| compound | symmetry | functional | result |
|---|---|---|---|
| lead metasilicate | Pm-3m, No. 221 | PBEsol | volume of the conventional unit cell (Z = 1) 50.92 Å³ |
| InAuYLi | F-43m, No. 216 | PBEsol | conventional cell volume 309.2 Å³; number of atoms in the cell 16 |
| MoTiTe | P4/nmm, No. 129 | rev-vdW-DF2 | unit-cell volume (Z = 2) 119.2 Å³ |
| SnAl2Sr3Ge | Imm2, No. 44 | SevenNet-l3i5 (machine-learned potential) | volume of the conventional unit cell 426.2 Å³; number of formula units Z 2; volume per atom 30.44 Å³ |